First-principles data

Q: What does DFT-r2SCAN give for Fe8HfSe15 (iron hafnium selenide) (P1, #1)?
A: The net magnetic moment is 0.00 μB/formula unit.

Task: estimate the DFT-r2SCAN result for Ba25SnF54 (P1).
Answer: total magnetic moment per formula unit 0.00 μB

Task: estimate the DFT-HSE06 result for GdIn4 intermetallic (P21/m, #11) (remark: another spin order may be lower).
Answer: total spin moment per formula unit 7.32 μB

Task: estimate the DFT-PBEsol result for MnFeCo6 intermetallic (P4/mmm, #123) (remark: doubtful).
Answer: net magnetisation 9.55 μB per formula unit

Q: What does DFT-r2SCAN give for mullite-type Al4Bi2O9?
A: The total spin moment is 0.00 μB/formula unit.

Q: What does DFT-r2SCAN give for ZrWCo4Ga2 intermetallic (R-3m, #166)?
A: The total spin moment is 4.0 μB per formula unit.

Q: What does DFT-PBE give for SrIrAl4Si2 (strontium iridium aluminum silicide) (P4/mmm, #123)?
A: The net moment is 0.00 μB/formula unit.

Q: What does DFT-r2SCAN give for Mn3As (Cmcm)?
A: The magnetic moment per formula unit is 0.00 μB.

Q: What does r²SCAN+rVV10 give for MgRhH (I4/mmm)?
A: The magnetic moment per formula unit is 0.00 μB.

Task: estimate the r²SCAN+U result for EuMoO4 (europium molybdenum oxide) (I41/a, #88).
Answer: total magnetic moment 7.00 μB/formula unit

Q: What does DFT-r2SCAN give for FeGaF6 (Fm-3m)?
A: The total spin moment is 0.00 μB/formula unit.

Q: What does r²SCAN+rVV10 give for CePd5Al2 intermetallic (I4/mmm, #139) (remark: the magnetic order is undecided)?
A: The total spin moment is 0.79 μB/formula unit.

Q: What does DFT-PBEsol give for Fe6Co5NiPt2 intermetallic (Amm2, #38) (remark: another spin order may be lower)?
A: The magnetic moment is 26.00 μB/formula unit.

Q: What does HSEsol give for Sn6BeHg5Cu12Se18S6 (P1, #1)?
A: The net moment per formula unit is 0.00 μB.

Task: estimate the DFT-r2SCAN result for LiMo3Se3 (lithium molybdenum selenide) (C2/m, #12).
Answer: magnetic moment 0.00 μB/formula unit

Task: estimate the DFT (LDA) result for FeAg3 intermetallic (Pm-3m, #221) (remark: not the ground state).
Answer: net moment per formula unit 2.91 μB